- chalcopyrite InGaP2, p-type carriers: HSE06 + spin-orbit coupling Seebeck coefficient α for a doping density of 1e+18/cm³ at 600 K 618 μV/K, Seebeck coefficient α for a doping density of 1e+19/cm³ at 600 K 421 μV/K, Seebeck coefficient α for a doping density of 1e+20/cm³ at 600 K 234 μV/K, Seebeck coefficient α for a doping density of 1e+21/cm³ at 600 K 85 μV/K
- Ba3YInS6 (barium yttrium indium sulfide) (space group R-3c, rhombohedral), at 300 K: r2SCAN+rVV10 frequency at 50% cumulative lattice thermal conductivity 36 cm-1, frequency at 90% cumulative lattice thermal conductivity 138 cm-1
- TlHgBrF2 (space group P2_1/m, monoclinic): r2SCAN+rVV10 formation energy from the elements -1.42 eV per atom
- LaAgMoWO8 (space group I-4, tetragonal): DFT-r2SCAN calculated band gap 3.00 eV
- MgAu7 intermetallic (space group Fm-3m, cubic): DFT-r2SCAN Au 5d PDOS at EF (states/eV/Au atom) 0.10
- Mg2Al2Se5 (magnesium aluminum selenide) (space group P-3m1, trigonal), interstitial Se (Se_{i}), in the growth that favours it most: r2SCAN+rVV10 with HSE06 band edges defect formation energy ΔHD,q (q = +2, EF = EV) 1.23 eV, defect formation energy ΔHD,q (q = +1, EF = EV) 1.50 eV, defect formation energy ΔHD,q (q = 0, EF = EV) 2.32 eV, defect formation energy ΔHD,q (q = -1, EF = EV) 3.25 eV, defect formation energy ΔHD,q (q = -2, EF = EV) 4.65 eV
- TbPtAl intermetallic (space group Pnma, orthorhombic): DFT-r2SCAN D(EF) with spin-orbit interaction 0.48 per eV per atom
- RbPd2Se3 (space group P-3m1): r2SCAN + spin-orbit coupling r2SCAN+SOC band gap 0.85 eV